We ran PBEsol on LaCo12 (I4/mmm) (remark: another spin order may be lower) and found that its M_tot is 18.18 μB per formula unit.

When Cu1 La1 P2 Zn1 (P3m1) is calculated with PBE, the net moment is 0.00 μB/formula unit.

When Ti2Ru4SiB (P4/mmm) is calculated with r²SCAN, the magnetic moment is 0.00 μB/formula unit.

We ran r²SCAN+rVV10 on cuprite (red copper oxide) and found that its total magnetic moment is 0.00 μB/formula unit.

When Bi6 Na1 Sr1 (Fm-3m) is calculated with r²SCAN+rVV10, the M_tot is 0.00 μB per formula unit.

When Sb1 Sn2 Y3 Zr2 (I4/mmm) is calculated with r²SCAN (remark: the magnetic order is undecided), the net moment is 0.00 μB/formula unit.

We ran r²SCAN on Al3 Mg1 Ni4 (R-3m) and found that its total magnetic moment per formula unit is 0.00 μB.

When Cd1 O32 Te8 Zn7 (C2) is calculated with r²SCANh, the net moment per formula unit is 0.00 μB.

We ran HSE06+D3 on C6H6N4 (P-1) and found that its M_tot per f.u. is 0.00 μB.

When Ba1 Cr2 O5 (Pmmn) is calculated with PBEsol, the total magnetic moment per formula unit is 0.00 μB.

When Co1 I7 Ti1 Y1 (C2/m) is calculated with r²SCAN+U+rVV10 (remark: the magnetic order is undecided), the magnetic moment is 1.0 μB/formula unit.

When Mo7 Sn1 Tc2 (P4/nmm) is calculated with r²SCAN+rVV10, the net moment per formula unit is 0.00 μB.